| Compound | Symmetry | Functional | Js [T] | Spin polarisation at the Fermi level [%] |
|---|---|---|---|---|
| C1 La1 Si2 V2 | P4/mmm | r2SCAN meta-GGA | 0.21 | 0.0 |
| Fe-Rh-Pt compound FeRh₂Pt₆ | P4₂/mnm | r2SCAN meta-GGA | 0.52 | 12 |
| CeFe₂Ge₂ (cerium iron germanide) | I4/mmm | r2SCAN meta-GGA | 0.82 | 13 |
| La₂Zr₃Si₄ (lanthanum zirconium silicide) | P2₁/c | r2SCAN meta-GGA | 0.033 | -14 |